Calculated properties

tetragonal InGaAs$_{2}$(100) [zincblende (110)] on tetragonal CdGeAs$_{2}$(110)
functional: r2SCAN+rVV10 with dielectric-dependent hybrid r2SCAN band edges
remark: not checked against measurements
valence offset (film less substrate): 0.04 eV
conduction offset (film less substrate): 0.18 eV

In$_{2}$AlNSb$_{2}$ [P3m1, No. 156]
functional: PET-MAD-S 1.6 (machine-learned potential)
bulk modulus: 57 GPa

sodium scandium diphosphate [P2$_{1}$/c, No. 14]
functional: r2SCAN
elastic constant (C11): 92.0 GPa
elastic constant (C12): 27.0 GPa
elastic constant (C13): 42.4 GPa
elastic constant (C22): 121 GPa
elastic constant (C23): 37.5 GPa
elastic constant (C33): 134 GPa

heidornite (Na$_{2}$Ca$_{3}$B$_{5}$O$_{8}$(SO$_{4}$)$_{2}$(OH)$_{2}$Cl), absolute temperature 300 K
functional: r2SCAN
cubic forces at classical thermal displacements percent of harmonic: 13

C$_{8}$H$_{12}$Cd$_{2}$O$_{11}$ [P$\bar{1}$, No. 2]
functional: r2SCAN+rVV10
elastic constant (C11): 76.1 GPa
elastic constant (C12): 24.3 GPa
elastic constant (C13): 25.0 GPa
elastic constant (C22): 90.3 GPa
elastic constant (C23): 32.6 GPa
elastic constant (C33): 38.3 GPa

ordered WTe$_{0.5}$Se$_{1.5}$ [Pm, No. 6]
functional: r2SCAN+rVV10
absorption of a small sphere in water (400 to 700 nm): 7.1 μm²/μm³
absorption of a small sphere in water (700 to 1350 nm): 3.6 μm²/μm³

HfV$_{2}$ [I4/mmm, No. 139]
functional: r2SCAN
unscreened plasma energy of free electrons: 3.51 eV
lowest plasmon: 17.99 eV
sunlight absorbed by an opaque piece: 46 %
daylight through a 10 nm film: 23 %
mean interband ε2 from 800 to 2500 nm: 32

NaSn3Se4 [I4/mmm]
functional: G0W0@r2SCAN
narrowing of the bands at the Fermi level by G0W0 from r2SCAN: -4 %
occupied bandwidth by G0W0 from r2SCAN: 8.36 eV
quasiparticle weight Z at the Fermi level by G0W0 from r2SCAN: 0.72